DFT results

revPBE predicts that NdFeO3 (space group Pnma) has a cell volume of 247.8 Å³ and a number of atoms in the cell of 20.
PET-OMAD-S (machine-learned potential) predicts that Mg2Al5 (space group I4/mmm) has a cell volume of 246.7 Å³ and a number of atoms in the cell of 14.
DFT (PBEsol) gives intermetallic TiCo (space group Pm-3m) (remark: doubtful) a conventional cell volume of 25.38 Å³, a number of formula units Z of 1 and a volume per atom of 12.69 Å³.
optB88-vdW gives CGe7 (space group Pmm2) a conventional cell volume (Z = 1) of 168.8 Å³ and a volume per atom of 21.10 Å³.
PET-OMat-S (machine-learned potential) gives intermetallic V5Fe (space group Cmmm) a cell volume (Z = 2) of 153.0 Å³.
DFT (r2SCAN) predicts that In2Ga3N2Sb3 (space group R3m) has a volume of the unit cell (hexagonal axes, Z = 3) of 701.0 Å³ and a volume per atom of 23.37 Å³.
DFT (r2SCAN) predicts that Ca3ReO6 (space group P21/c) has a unit cell volume of 255.4 Å³ and a number of atoms in the cell of 20.
DFT (PBE) predicts that BaSrZr2S6 (barium strontium zirconium sulfide) (space group P-6m2) has a unit cell volume of 253.6 Å³, a number of atoms in the cell of 10 and a volume per atom of 25.36 Å³.
DFT (r2SCAN) predicts that intermetallic BaYPd4In2 (space group P-6m2) has a unit cell volume of 183.0 Å³ and a number of atoms in the cell of 8.
DFT (r2SCAN) gives Si2GeSn (space group R3m) a unit cell volume (hexagonal axes) of 291.2 Å³ and a number of atoms in the cell of 12.
PET-MAD-S 1.6+D3(BJ) (machine-learned potential) predicts that Zn3S2Se (space group C222) has a cell volume (12 atoms) of 220.1 Å³.
DFT (LDA) predicts that intermetallic Pd3Zn (space group I4/mmm) has a unit-cell volume of 111.0 Å³ and a number of formula units Z of 2.
r²SCAN+rVV10 gives intermetallic TiNi2Al5 (space group P2/m) a volume of the conventional unit cell (Z = 1) of 111.4 Å³ and a volume per atom of 13.92 Å³.
DFT (r2SCAN) predicts that LaZr2Si4 (lanthanum zirconium silicide) (space group Immm) has a unit cell volume (14 atoms) of 269.1 Å³ and a volume per atom of 19.22 Å³.
r²SCANh predicts that sodium orthoantimonate (Na3SbO4) (space group P2/c) has a unit cell volume (Z = 2) of 192.2 Å³ and a volume per atom of 12.01 Å³.
rev-vdW-DF2 gives phosphorus pentafluoride (PF5) (space group P63/mmc) a cell volume of 164.3 Å³, a number of atoms in the cell of 12 and a volume per atom of 13.69 Å³.
r²SCAN+rVV10 gives SrV2O2F8 (space group C2/m) a conventional cell volume of 369.2 Å³ and a number of formula units Z of 2.
DFT (r2SCAN) predicts that Mg3Ni2Si3 (magnesium nickel silicide) (space group Cmcm) has a unit cell volume of 482.6 Å³ and a number of formula units Z of 4.
r²SCAN+rVV10 gives Hf2PNSe (space group R3m) a volume of the unit cell (hexagonal axes) of 537.9 Å³ and a number of formula units Z of 6.
r²SCAN+rVV10 gives Ti2SeS (space group P-3m1) a volume of the conventional unit cell (16 atoms) of 253.1 Å³ and a volume per atom of 15.82 Å³.
mBEEF predicts that CdZnSSe (space group P-6m2) has a conventional cell volume of 159.7 Å³, a number of formula units Z of 2 and a volume per atom of 19.97 Å³.
PET-OMat-S (machine-learned potential) gives Ag8Ge (space group C2/m) a volume of the conventional unit cell (18 atoms) of 321.3 Å³ and a volume per atom of 17.85 Å³.
HSE12s gives intermetallic RuAl2 (space group Fm-3m) a unit-cell volume (12 atoms) of 193.2 Å³ and a volume per atom of 16.10 Å³.
DFT (r2SCAN) predicts that intermetallic CoNi2Ga3 (space group P-3m1) has a unit cell volume (6 atoms) of 71.82 Å³ and a volume per atom of 11.97 Å³.